Formula  Space group  System  Theory  Remark  Result
m-ZrO2  -  substitutional vanadium on the Zr site  the study of a defect (r2SCAN, along one configuration coordinate)  -  full width at half maximum of the defect emission at 300 K 0.61 eV; total Huang-Rhys (HR) factor of the defect centre 12.6
Fm-3m MgS(100) on Fd-3m Ge(100)  -  -  r2SCAN+rVV10  -  interfacial work of separation 0.48 J/m^2; minimum atom–atom distance between film and substrate 2.50 Å; interface dipole Δ -1.48 eV
BaTeSe  No. 44  -  HSE06+SOC  -  intrinsic conductivity normalised by the relaxation time τ at 300 K 240 ×10¹⁸ per Ω m s; intrinsic conductivity normalised by the relaxation time τ at 600 K 240 ×10¹⁸ per Ω m s; intrinsic conductivity normalised by the relaxation time τ at 900 K 230 ×10¹⁸ per Ω m s
TiTaCoAl5  No. 123  -  HSE06  not the ground state  calculated bandgap energy 0.00 eV
filled skutterudite CaRu4Sb12  -  -  r2SCAN  -  shear elastic modulus 46.6 GPa; Young's modulus E 121 GPa; Poisson's ratio ν 0.30; crystallographic density D_x 7.77 g/cm^3; bulk modulus 101 GPa; universal anisotropy index (5G_V/G_R + K_V/K_R − 6) 0.39
skutterudite Co2Ge3S3  -  substitutional Br on the S site (Br_S), site (0.05, 0.45, 0.1), multiplicity 18, Wyckoff letter f  r2SCAN with HSE06 band edges  further charges may be stable  donor level (+/0) above E_v 1.14 eV; donor level (+/0) below E_c 0.05 eV
CsSn2Cl5  I4/mcm  -  r2SCAN+rVV10  -  first-order pressure coefficient of the electronic gap -76.5 meV/GPa; calculated ∂E_g/∂(ln V) 1.17 eV; calculated volume deformation potential of the minimum direct band gap 0.77 eV; bulk modulus 15.3 GPa
CrNi4Pt7  No. 2  -  r2SCAN  -  formation energy -0.13 eV atom⁻¹
K4PbPu3O12  No. 229  -  r2SCAN  -  B_0 99 GPa
W2SnS3Se3  Cm  -1.6% biaxial strain in the (001) plane  r2SCAN+D3(BJ)  -  min. optical phonon freq. at Γ (imag. as negative) 54.04 1/cm
SrRhCuSb2  P4/nmm  -  r2SCAN  -  volume-specific absorption cross-section σ_abs/V of a small sphere in H₂O (400–700 nm) 22 μm²/μm³; volume-specific absorption cross-section σ_abs/V of a small sphere in H₂O (700–1350 nm) 9.3 μm²/μm³
Ag3Au3In2Ga4O12  P-62m  temperature: 300, grain: 50  Boltzmann equation in PET-MAD, on a structure that the potential relaxed and DFT didn't  -  average lattice thermal conductivity at 300 K for a grain size of 50 nm (BTE, machine-learning potential) 5.24 W/mK
fcc Pt  -  -  optB86b-vdW  -  m_spin(Pt) 0.00 μB
Li2TlRhF6  No. 15  -  r2SCAN  -  splitting of the top two valence bands 0.00 eV
BaCa2Au3  No. 65  -  r2SCAN  -  stiffness matrix element C44 19.0 GPa; stiffness matrix element C55 20.4 GPa; stiffness matrix element C66 16.6 GPa
BaBiVO5  No. 2  holes  HSE06+SOC  -  peak thermoelectric power factor per relaxation time at 300 K 7.1 ×10¹⁰ W/(m K² s); peak thermoelectric power factor per relaxation time at 600 K 15 ×10¹⁰ W/(m K² s); peak thermoelectric power factor per relaxation time at 900 K 18 ×10¹⁰ W/(m K² s)
Zr3GeO8  C2/m  -  PBEsol  -  m_e* 0.63 m_e
LaGa2(10-11)/InP(110) stack  -  -  r2SCAN+rVV10 with HSE06 band edges  this method failed a lab check: a barrier's change between two metals on one substrate  Schottky barrier to the conduction band 0.03 eV; Schottky barrier to the valence band 1.36 eV
RbTlBiBr6  P312  -  r2SCAN+rVV10  -  spacing between the uppermost valence band and the next one of like spin 0.99 eV
Zr3MoN5  No. 63  -  r2SCAN  -  total magnetic moment per atom 0.00 μB per atom
Ni3Cu2Ga  No. 65  -  r2SCAN  metallic, and in good metals electrons carry most of the heat  Pugh's ratio B/G 2.93; P-wave velocity V_P 5.48 km/s; sound velocity v_T (shear mode) 2.66 km/s; average sound speed v_avg 2.98 km/s; Θ_D 397 K; minimal lattice thermal conductivity (k_min) 1.2 W/mK
ordered GeSe0.5Te0.5  No. 8  -  r2SCAN+rVV10  -  cell volume per atom 26.1 A^3/atom
FeGaAlRhO6  P3m1  -  r2SCAN+U  -  formation energy -2.00 eV atom⁻¹
MgWRh2  P4/mmm  +3% biaxial strain in the (100) plane  HSE06  -  calculated bandgap energy 0.00 eV
film of Nb5Te4(110) on Cu(100), coincidence cell 2  -  -  r2SCAN+rVV10  -  interfacial work of separation 1.47 J/m^2; minimum atom–atom distance between film and substrate 2.48 Å; contact potential -0.396 eV
GeO2  No. 141  -  r2SCAN  doubtful: two programs disagree under PBEsol  relative energy E_rel (reference: C2/m structure) -36.75 meV atom⁻¹
ordered ZrGa0.75Al0.25  No. 25  -  r2SCAN  -  Zr 4d projected DOS at the Fermi level (states/eV per Zr atom) 0.96; Ga 4s projected DOS at the Fermi level (states/eV per Ga atom) 0.004; Ga 4p projected DOS at the Fermi level (states/eV per Ga atom) 0.13; Al 3p projected DOS at the Fermi level (states/eV per Al atom) 0.16
Ca6ScS8  Fm-3m  -  r2SCAN  -  mean Ca Bader volume 13.3 Å^3; mean Sc Bader volume 10.2 Å^3; mean S Bader volume 33.4 Å^3
Sb2S2Te  -  sheet  HSE06+D3  -  ionization energy 6.21 eV
AgCdGaTe3  Cm  (001) surface, ending in Te over Cd and, on the other side, ending in Ag over Te  r2SCAN+rVV10  -  average surface energy of the two slab faces 0.48 J/m^2; mean tensile surface stress τ (in-plane average) 0.0 N/m
NbMnCoIr  No. 47  -  r2SCAN+SOC  -  Co orbital moment for magnetization along the b axis 0.051 μB
Al7Sn2GeSiSb7  No. 156  temperature: 300  r2SCAN+rVV10  -  lattice thermal conductivity along the c axis at 300 K (BTE, r2SCAN) 27.27 W/mK